{"compound": "SrZrAs2", "space_group": "R-3m", "system": "(10-11) surface, ending in half a plane of Sr over As", "method": "r²SCAN+rVV10", "mean in-plane tensile surface stress [N/m]": 0.6}
{"compound": "orthorhombic HgO(010) surface", "system": "top layer HgO, then HgO", "method": "r²SCAN+rVV10", "mean in-plane tensile surface stress [N/m]": 0.5}
{"compound": "Au1 Nd2 O1 P2(010) surface", "space_group": "C2/m", "system": "top layer Au1 Nd2 O1 P2, then Au1 Nd2 O1 P2", "method": "r²SCAN", "mean in-plane tensile surface stress [N/m]": 0.5}
{"compound": "L12 ZrAl3(110) surface", "system": "top layer a half-occupied layer of Al, then ZrAl", "method": "r²SCAN", "mean in-plane tensile surface stress [N/m]": 1.2}